Crystal & Symmetry & Functional & Result \\
\hline
anti-B-sesquioxide-type magnesium nitride & #12 & r2SCAN & DOS effective mass m$_d$* of the conduction band 0.21 m_e; conduction band effective density of states N$_c$ at room temperature 2.4e+18 cm^-3; E$_{CB2}$ − E$_{CB1}$ 1.58 eV; hole effective mass m$_h$* 1.3 m_e; valence-band density-of-states effective mass 4.3 m_e; VB effective density of states at room temperature 2.2e+20 cm^-3 \\
La$_{11}$Y$_5$O$_{24}$ & #5 & r2SCAN & DOS effective mass m$_d$* of the conduction band 0.66 m_e; conduction band effective density of states N$_c$ at room temperature 1.4e+19 cm^-3; E$_{CB2}$ − E$_{CB1}$ 0.68 eV; hole effective mass m$_h$* 2.3 m_e; valence-band density-of-states effective mass 1.9 m_e; VB effective density of states at room temperature 6.3e+19 cm^-3 \\
KTb2CuS4 & Cmcm & r2SCAN & DOS effective mass m$_d$* of the conduction band 0.92 m_e; conduction band effective density of states N$_c$ at room temperature 2.2e+19 cm^-3; E$_{CB2}$ − E$_{CB1}$ 0.00 eV; hole effective mass m$_h$* 0.97 m_e; valence-band density-of-states effective mass 1.3 m_e; VB effective density of states at room temperature 3.7e+19 cm^-3 \\
C$_{10}$H$_6$Br$_4$Cl$_2$CuN$_2$ & #15 & r2SCAN+rVV10 & DOS effective mass m$_d$* of the conduction band 12 m_e; conduction band effective density of states N$_c$ at room temperature 1e+21 cm^-3; splitting between the lowest CB and the next like-spin CB 0.01 eV; hole effective mass m$_h$* 12 m_e; valence-band density-of-states effective mass 8.0 m_e; VB effective density of states at room temperature 5.7e+20 cm^-3 \\
Na6Sn2S7 & C2/c & r2SCAN & DOS effective mass m$_d$* of the conduction band 0.38 m_e; conduction band effective density of states N$_c$ at room temperature 6e+18 cm^-3; E$_{CB2}$ − E$_{CB1}$ 0.48 eV; hole effective mass m$_h$* 3.3 m_e; valence-band density-of-states effective mass 4.3 m_e; VB effective density of states at room temperature 2.3e+20 cm^-3 \\
calcium magnesium silicide & #62 & r2SCAN & DOS effective mass m$_d$* of the conduction band 1.3 m_e; conduction band effective density of states N$_c$ at room temperature 3.8e+19 cm^-3; E$_{CB2}$ − E$_{CB1}$ 0.00 eV; hole effective mass m$_h$* 0.34 m_e; valence-band density-of-states effective mass 0.44 m_e; VB effective density of states at room temperature 7.2e+18 cm^-3 \\
Rb2Ga2As2O7 & P-3m1 & r2SCAN & DOS effective mass m$_d$* of the conduction band 2.9 m_e; conduction band effective density of states N$_c$ at room temperature 1.2e+20 cm^-3; E$_{CB2}$ − E$_{CB1}$ 0.69 eV; hole effective mass m$_h$* 7.4 m_e; valence-band density-of-states effective mass 23 m_e; VB effective density of states at room temperature 2.7e+21 cm^-3 \\
C2H6AlCl3Te & Pbcm, orthorhombic & r2SCAN+rVV10 & DOS effective mass m$_d$* of the conduction band 1.6 m_e; conduction band effective density of states N$_c$ at room temperature 5.2e+19 cm^-3; E$_{CB2}$ − E$_{CB1}$ 0.00 eV; hole effective mass m$_h$* 2.8 m_e; valence-band density-of-states effective mass 5.5 m_e; VB effective density of states at room temperature 3.3e+20 cm^-3 \\
KLiCdS$_2$ & #156 & r2SCAN & DOS effective mass m$_d$* of the conduction band 0.26 m_e; conduction band effective density of states N$_c$ at room temperature 3.3e+18 cm^-3; E$_{CB2}$ − E$_{CB1}$ 2.66 eV; hole effective mass m$_h$* 1.6 m_e; valence-band density-of-states effective mass 2.9 m_e; VB effective density of states at room temperature 1.2e+20 cm^-3 \\
DyMoO$_4$Br & #2 & r2SCAN & DOS effective mass m$_d$* of the conduction band 1.7 m_e; conduction band effective density of states N$_c$ at room temperature 5.7e+19 cm^-3; E$_{CB2}$ − E$_{CB1}$ 0.18 eV; hole effective mass m$_h$* 1.1 m_e; valence-band density-of-states effective mass 5.6 m_e; VB effective density of states at room temperature 3.3e+20 cm^-3 \\
ZnCoON & #129 & r2SCAN & DOS effective mass m$_d$* of the conduction band 4.3 m_e; conduction band effective density of states N$_c$ at room temperature 2.2e+20 cm^-3; splitting between the lowest CB and the next like-spin CB 0.00 eV; hole effective mass m$_h$* 1.3 m_e; valence-band density-of-states effective mass 3.2 m_e; VB effective density of states at room temperature 1.4e+20 cm^-3 \\
NaAlSe$_2$ & #15 & r2SCAN & DOS effective mass m$_d$* of the conduction band 0.24 m_e; conduction band effective density of states N$_c$ at room temperature 3e+18 cm^-3; E$_{CB2}$ − E$_{CB1}$ 0.22 eV; hole effective mass m$_h$* 1.8 m_e; valence-band density-of-states effective mass 3.3 m_e; VB effective density of states at room temperature 1.5e+20 cm^-3 \\
ZnNiMnF$_6$ & #163 & r2SCAN+U & DOS effective mass m$_d$* of the conduction band 0.31 m_e; conduction band effective density of states N$_c$ at room temperature 4.2e+18 cm^-3; splitting between the lowest CB and the next like-spin CB 0.56 eV; absolute energy difference between the majority- and minority-spin conduction band edges 0.37 eV; hole effective mass m$_h$* 4.6 m_e; valence-band density-of-states effective mass 4.8 m_e \\
Cs$_3$Ag(SeO$_4$)$_2$ & #164 & r2SCAN & DOS effective mass m$_d$* of the conduction band 0.52 m_e; conduction band effective density of states N$_c$ at room temperature 9.4e+18 cm^-3; E$_{CB2}$ − E$_{CB1}$ 1.64 eV; hole effective mass m$_h$* 5.8 m_e; valence-band density-of-states effective mass 15 m_e; VB effective density of states at room temperature 1.5e+21 cm^-3 \\
C$_{12}$H$_{13}$NOS & #4 & r2SCAN+rVV10 & DOS effective mass m$_d$* of the conduction band 7.7 m_e; conduction band effective density of states N$_c$ at room temperature 5.3e+20 cm^-3; E$_{CB2}$ − E$_{CB1}$ 0.10 eV; valence-band density-of-states effective mass 26 m_e; VB effective density of states at room temperature 3.3e+21 cm^-3; valence-band separation E$_{v1}$ − E$_{v2}$ 0.00 eV \\
C$_{14}$H$_{16}$N$_4$O$_3$ & #2 & r2SCAN+rVV10 & DOS effective mass m$_d$* of the conduction band 5.1 m_e; conduction band effective density of states N$_c$ at room temperature 2.9e+20 cm^-3; E$_{CB2}$ − E$_{CB1}$ 0.38 eV; hole effective mass m$_h$* 20 m_e; valence-band density-of-states effective mass 12 m_e; VB effective density of states at room temperature 1.1e+21 cm^-3 \\
C$_7$H$_{10}$CuN$_2$O$_6$ & #2 & r2SCAN+rVV10 & DOS effective mass m$_d$* of the conduction band 24 m_e; conduction band effective density of states N$_c$ at room temperature 2.9e+21 cm^-3; splitting between the lowest CB and the next like-spin CB 0.00 eV; hole effective mass m$_h$* 8.7 m_e; valence-band density-of-states effective mass 7.1 m_e; VB effective density of states at room temperature 4.8e+20 cm^-3 \\
Rb$_2$LiPuF$_6$ & #225 & r2SCAN & DOS effective mass m$_d$* of the conduction band 26 m_e; conduction band effective density of states N$_c$ at room temperature 3.3e+21 cm^-3; splitting between the lowest CB and the next like-spin CB 0.00 eV; absolute energy difference between the majority- and minority-spin conduction band edges 1.25 eV; valence-band density-of-states effective mass 35 m_e; VB effective density of states at room temperature 5.2e+21 cm^-3 \\
Ba$_2$MgAsP & #36 & r2SCAN+rVV10 & DOS effective mass m$_d$* of the conduction band 0.54 m_e; conduction band effective density of states N$_c$ at room temperature 1e+19 cm^-3; E$_{CB2}$ − E$_{CB1}$ 0.58 eV; hole effective mass m$_h$* 0.70 m_e; valence-band density-of-states effective mass 0.78 m_e; VB effective density of states at room temperature 1.7e+19 cm^-3 \\
ordered Na$_{0.75}$Li$_{0.25}$I & #65 & r2SCAN+rVV10 & DOS effective mass m$_d$* of the conduction band 0.29 m_e; conduction band effective density of states N$_c$ at room temperature 3.9e+18 cm^-3; E$_{CB2}$ − E$_{CB1}$ 0.52 eV; hole effective mass m$_h$* 1.6 m_e; valence-band density-of-states effective mass 4.5 m_e; VB effective density of states at room temperature 2.4e+20 cm^-3 \\
CuFeO(PO$_4$) & #62 & r2SCAN+U & DOS effective mass m$_d$* of the conduction band 13 m_e; conduction band effective density of states N$_c$ at room temperature 1.2e+21 cm^-3; splitting between the lowest CB and the next like-spin CB 0.07 eV; hole effective mass m$_h$* 5.5 m_e; valence-band density-of-states effective mass 5.1 m_e; VB effective density of states at room temperature 2.9e+20 cm^-3 \\
KTlGeSe$_3$ & #12 & r2SCAN+rVV10 & DOS effective mass m$_d$* of the conduction band 1.8 m_e; conduction band effective density of states N$_c$ at room temperature 5.9e+19 cm^-3; E$_{CB2}$ − E$_{CB1}$ 0.66 eV; hole effective mass m$_h$* 1.2 m_e; valence-band density-of-states effective mass 2.9 m_e; VB effective density of states at room temperature 1.2e+20 cm^-3 \\
RbCeAgSe3 & Cmcm & r2SCAN+rVV10 & DOS effective mass m$_d$* of the conduction band 37 m_e; conduction band effective density of states N$_c$ at room temperature 5.6e+21 cm^-3; E$_{CB2}$ − E$_{CB1}$ 0.00 eV; hole effective mass m$_h$* 1.4 m_e; valence-band density-of-states effective mass 2.6 m_e; VB effective density of states at room temperature 1e+20 cm^-3 \\
Rb3TbDy2O6 & C2/m & r2SCAN & DOS effective mass m$_d$* of the conduction band 1.3 m_e; conduction band effective density of states N$_c$ at room temperature 3.8e+19 cm^-3; E$_{CB2}$ − E$_{CB1}$ 0.89 eV; hole effective mass m$_h$* 2.3 m_e; valence-band density-of-states effective mass 6.7 m_e; VB effective density of states at room temperature 4.3e+20 cm^-3 \\